marcasite-type RuP2 by GGA-PBE -> conventional cell volume (6 atoms) 88.19 Å³
monoclinic Mg8Rh2Pt in C2/m by r²SCAN -> unit cell volume 383.9 Å³, number of formula units Z 2
triclinic ordered Cs1.5K0.5H2SSe in P1 by MS-B86bl -> cell volume (12 atoms) 424.2 Å³, volume per atom 35.35 Å³
trigonal CsTlHfF6 in P312 by SCAN -> unit cell volume (Z = 1) 205.5 Å³
CaTh2N3F in R-3m by r²SCAN+rVV10 -> unit cell volume (hexagonal axes) 676.6 Å³, number of formula units Z 6
monoclinic MnCl2 in C2/m by rVV10 -> unit cell volume 136.1 Å³, number of atoms in the cell 6, volume per atom 22.69 Å³
orthorhombic Mg2BN2Cl in Imm2 by r²SCAN -> volume of the unit cell 167.9 Å³, number of formula units Z 2, volume per atom 13.99 Å³
trigonal Hf2VSSe5 in P3m1 by r²SCAN+D3(BJ) -> cell volume (Z = 1) 207.5 Å³, volume per atom 23.06 Å³
hexagonal Ir3In3B in P-62m by r²SCAN -> volume of the unit cell 117.5 Å³, number of formula units Z 1
tetragonal ZrSiTe in P4/nmm by GGA-PBEsol -> conventional cell volume 124.7 Å³, number of atoms in the cell 6, volume per atom 20.79 Å³
monoclinic MgPtZn in Pm by r²SCAN -> unit cell volume 91.79 Å³, number of atoms in the cell 6
tetragonal RhAl in P4mm by GGA-PBEsol -> conventional cell volume (Z = 4) 108.5 Å³